Calculated properties

| Formula | Symmetry | System | Theory | Ir IS vs. Ir metal [mm/s] |
|---|---|---|---|---|
| Y5IrSe4 | I4/mmm | 193Ir Mössbauer spectrum | r²SCAN | 3.13 |
| Mg6Ir2Au | P-3m1 | 193Ir Mössbauer spectrum | r²SCAN | 0.47 |
| NiRu4Ir | Amm2 | 193Ir nuclear gamma resonance (NGR) spectrum | r²SCAN | 1.06 |
| FrIrTeO6 | Imma | 193Ir nuclear gamma resonance (NGR) spectrum | r²SCAN | -0.22 |
| VFeIrGa | F-43m | 193Ir nuclear gamma resonance (NGR) spectrum | r²SCAN | 0.75 |
| La2CdIrO6 | P21/c | 193Ir nuclear gamma resonance (NGR) spectrum | r²SCAN | -1.12 |